First-principles data

HSE06 hybrid DFT run on monoclinic W2Ca2N5(001) surface (space group C2/m), film thickness 5.7 Å (remark: doubtful) finished: work function = 2.15 eV
r2SCAN meta-GGA run on monoclinic RuPS(001) surface (space group P2_1/c), P termination above S finished: work function = 4.96 eV
r2SCAN+rVV10 run on tetragonal ZnCu3Te4(110) surface (space group I-42m) finished: work function = 5.06 eV
r2SCAN meta-GGA run on tetragonal TlGd(100) surface (space group P4/mmm), Gd termination above Tl finished: work function = 2.86 eV
HSE12s run on monoclinic Cr5W(110) surface (space group C2/m), film thickness 11.0 Å finished: work function = 4.13 eV
DFT (PBEsol) run on orthorhombic Rh3MnSc2(010) surface (space group Cmmm), film thickness 19.7 Å finished: work function = 4.11 eV
r2SCAN meta-GGA run on orthorhombic Zn5RuSc6(100) surface (space group Cmmm), Zn5RuSc6 termination above Zn5RuSc6 finished: work function = 3.77 eV
r2SCAN meta-GGA run on trigonal Zr2N(10-10) surface (space group P-3m1), film thickness 11.3 Å finished: work function = 3.17 eV